| crystal | space group | system | method | remark | result |
|---|---|---|---|---|---|
| Ca$_2$Co$_5$Si$_4$ | Fmmm, #69 | - | r2SCAN | - | occupation n_3d per Co atom 8.1; centre of gravity of the occupied Co 3d states with respect to the Fermi energy -2.15 eV; occupation n_3p per Si atom 3.1; centre of gravity of the occupied Si 3p states with respect to the Fermi energy -3.83 eV |
| LiSO$_3$Br | C2/m, #12 | - | HSE06 | - | computed energy gap 4.96 eV |
| La$_2$Ni$_2$GeSi | P-6m2, #187 | - | PET-OMat-S (machine-learned potential) | - | frequency of the lowest Γ-point optical mode (negative values denote imaginary frequencies) 71.04 cm^-1 |
| Ba$_2$FeCmO$_6$ | Fm-3m, #225 | - | r²SCAN+U | - | Fermi-level density of states g(E$_F$) in the presence of SOC 0.19 per eV per atom |
| LuAlO$_3$ | R3m, #160 | in the unit cell of BiAlO$_3$ | HSE06 | - | computed smallest direct gap 5.879 eV; hole effective mass (harmonic mean over directions) 1.002 m_0; median of the optical transition energies 11.13 eV |
| SnO | Pmn2$_1$, #31 | - | r²SCAN and r²SCAN+rVV10 | signs depend on the cell's orientation | r$_{23}$^ion 2.41 pm/V; r$_{42}$^ion 1.59 pm/V; r$_{33}$^ion 0.76 pm/V; r$_{51}$^ion -0.50 pm/V; r$_{13}$^ion -1.48 pm/V |
| monoclinic Ga$_2$O$_3$ | - | nearest-neighbor $\mathrm{Be_{Ga}}$–$\mathrm{S_{O}}$ pair | HSE06 | - | trap level E$_t$ − E$_v$ (3+/+) 1.78 eV; trap depth E$_c$ − E$_t$ (3+/+) 2.40 eV; trap level E$_t$ − E$_v$ (+/-) 2.09 eV; trap depth E$_c$ − E$_t$ (+/-) 2.09 eV |
| Na$_2$AgBr$_3$ | Immm, #71 | - | SevenNet-l3i5+D3(BJ) (machine-learned potential) | - | frequency of the lowest Γ-point optical mode (negative values denote imaginary frequencies) 42.14 cm^-1 |